Task: estimate the r2SCAN0 result for GeO3Sn [R-3].
Answer: computed min. direct gap 4.731 eV

Q: What does BLYP give for wurtzite ZnSe [P63mc]?
A: The computed min. direct gap is 0.908 eV.
When ZnSe (P63mc) is measured, the band gap is 2.8 eV (wurtzite, 300 K, direct).